Computed values

With r2SCAN, we obtain for Ba₃Pt₇B₂ (R3̄m, no. 166) a width of hyperbolic range of 0.00 eV and a mean interband ε2 from 800 to 2500 nm of 36.
Calculations on LaGaSb₂ (P6/mmm, no. 191) with r²SCAN+rVV10 yield a width of hyperbolic range of 0.00 eV and a mean interband ε2 from 800 to 2500 nm of 38.
With r2SCAN, we obtain for SrNi₂P₂ (P4/nmm, no. 129) a width of hyperbolic range of 0.00 eV and a mean interband ε2 from 800 to 2500 nm of 26.
With r2SCAN, we obtain for CaPd8Pt4 (I4/mmm) a width of hyperbolic range of 0.00 eV and a mean interband ε2 from 800 to 2500 nm of 59.
With r2SCAN, we obtain for Sr₂CaLaIr (P4/mmm, no. 123) a width of hyperbolic range of 0.00 eV and a mean interband ε2 from 800 to 2500 nm of 26.
With r2SCAN, we obtain for NiIr₂Zn₄ (I4/mmm, no. 139) a width of hyperbolic range of 0.00 eV and a mean interband ε2 from 800 to 2500 nm of 35.
With r2SCAN, we obtain for Y₆RuAg₅ (Cmmm, no. 65) a width of hyperbolic range of 0.00 eV and a mean interband ε2 from 800 to 2500 nm of 22.
Calculations on Ba₃Mg₈Zn₃ (Immm, no. 71) with r2SCAN yield a width of hyperbolic range of 0.00 eV and a mean interband ε2 from 800 to 2500 nm of 44.